Simulation summary

Within r2SCAN, KCa7Si3O12F3 in P31c, No. 159 is found to have a bulk over shear modulus of 1.73, a longitudinal sound speed of 7.11 km/s, a transverse sound speed of 4.06 km/s, a mean sound speed of 4.51 km/s, a Debye temperature of 574 K and a minimum lattice thermal conductivity of 1.5 W/(m K).